| crystal | symmetry | case | theory | result |
|---|---|---|---|---|
| alpha-AgGaO2 | R-3m | - | DFT-r2SCAN | mean linear thermal expansion at 300 K 8.0 ppm/K; mean linear thermal expansion from 300 to 1000 K 9.4 ppm/K; fully quasi harmonic thermal expansion at 300 K 8.3 ppm/K; mean Gruneisen parameter at 300 K 1.33; thermal pressure at 300 K 3.7 MPa/K; zero point swelling 0.73 % of volume |
| BiSb3S6 | P21/m | (10-1) surface, ending in Sb over S and S, from the bulk band edges | r2SCAN+rVV10 | surface electron affinity 4.1 eV |